compound	symmetry	method	result
ZrTaB4	#191	r²SCAN	volume of the unit cell (Z = 1) 57.90 Å³
CdHgSe2	P-4m2	Stillinger-Weber (force field)	volume of the unit cell 111.6 Å³; number of formula units Z 1